compound & space group & method & remark & result \\
\hline
C₁₃H₁₈N₄O₃ & #15 & r2SCAN+rVV10 & - & formation energy relative to the convex hull 150 meV atom⁻¹; atomization energy per atom 4.73 eV/atom; mass density 1.40 g/cm^3 \\
Sr₂YBiO₆ & #201 & r2SCAN & - & formation energy relative to the convex hull 32 meV atom⁻¹; atomization energy per atom 5.34 eV/atom; mass density 6.29 g/cm^3; formation energy E_f calculated with spin–orbit coupling (SOC) -2.591 eV/atom \\
Na₂SrSn₃O₈ & #160 & r2SCAN & - & formation energy relative to the convex hull 80 meV atom⁻¹; atomization energy per atom 4.64 eV/atom; mass density 5.09 g/cm^3; formation energy E_f calculated with spin–orbit coupling (SOC) -2.026 eV/atom \\
YCr2MoO6 & R3 & r2SCAN+U & - & formation energy relative to the convex hull 78 meV atom⁻¹; mass density 5.72 g/cm^3 \\
TlCrSnCl₆ & #149 & r2SCAN+U+rVV10 & - & formation energy relative to the convex hull 74 meV atom⁻¹; mass density 3.70 g/cm^3; formation energy E_f calculated with spin–orbit coupling (SOC) -1.196 eV/atom \\
KBaEuWO6 & F-43m & r2SCAN & - & formation energy relative to the convex hull 10 meV atom⁻¹; atomization energy per atom 5.79 eV/atom; mass density 6.76 g/cm^3; formation energy E_f calculated with spin–orbit coupling (SOC) -2.789 eV/atom \\
HoYCr₂O₈ & #22 & r2SCAN+U & 4f levels left out & formation energy relative to the convex hull 1 meV atom⁻¹; mass density 5.15 g/cm^3; μ_net without 4f moments 2 μB per formula unit \\
Na₄P₂S₆ & #12 & r2SCAN & - & formation energy relative to the convex hull 0.0 meV atom⁻¹; atomization energy per atom 3.41 eV/atom; mass density 2.11 g/cm^3 \\